Simulation summary

formula; space group; system; functional; remark; result
anatase TiO2; I41/amd, #141; zinc at an interstitial site (Zn_i); r2SCAN with HSE06 band edges; further charges may be stable; "double donor level (2+/+) below Ec 0.02 eV; donor level (+/0) below Ec 0.00 eV"
tetragonal SiS2; I-42d, #122; silicon antisite on the sulfur site (SiS); r2SCAN with HSE06 band edges; further charges may be stable; "no. of unpaired electrons for defect charge +4 0.00; no. of unpaired electrons for defect charge +2 0.00; no. of unpaired electrons for defect charge +1 1; no. of unpaired electrons for defect charge 0 0.00; no. of unpaired electrons for defect charge -1 1; no. of unpaired electrons for defect charge -2 0.00"
SbSe2; C2/m, #12; -; r2SCAN+rVV10; -; "square root of the a-axis mean-square displacement of Sb at 298 K 0.141 Å; rms displacement of Sb along the b axis at 298 K 0.141 Å; r.m.s. amplitude of thermal vibration of Sb along the c-axis at T = 298 K 0.143 Å; square root of the a-axis mean-square displacement of Se at 298 K 0.124 Å; rms displacement of Se along the b axis at 298 K 0.124 Å; r.m.s. amplitude of thermal vibration of Se along the c-axis at T = 298 K 0.130 Å"
α-Zn2V2O7; -; silicon-on-vanadium substitution (Si_V); hybrid DFT (HSE06); -; "acceptor level (0/-) above Ev 1.03 eV; acceptor level (0/-) below Ec 3.01 eV"
Mo4AgGeC2; P-6m2, #187; -; MACE-MPA-0 (machine-learned potential); -; bulk modulus B0 175 GPa
Fe-Ru-Ir compound FeRuIr2; I4/mmm, #139; -; DFT (r2SCAN); -; "average atomic basin volume of iron from Bader analysis 9.3 Å^3; average atomic basin volume of ruthenium from Bader analysis 13.4 Å^3; average atomic basin volume of iridium from Bader analysis 15.8 Å^3"
erbium platinum germanide (ErPtGe); Pnma, #62; -; DFT (r2SCAN); -; atomic volume 18.9 A^3/atom
magnesium titanium iridium boride (Mg2TiIr5B2); P4/mbm, #127; -; DFT (r2SCAN); -; "density of states at the Fermi level with spin-orbit coupling 0.19 per eV per atom; cohesive energy with SOC 5.88 eV atom⁻¹"